Computed values

PET-OMat-S (machine-learned potential) predicts that NbFe2Ni5 (space group I4/mmm) has a unit cell volume (Z = 2) of 190.0 Å³.